Simulation summary

1. AgYGe (P6$_3$/mmc): r²SCAN ΔH$_f$ -0.66 eV atom⁻¹
2. ordered Zr$_{0.5}$Ti$_{1.5}$Ge (I4mm): LDA (remark: doubtful: it includes the strain energy of another functional's geometry) ΔH$_f$ -0.71 eV atom⁻¹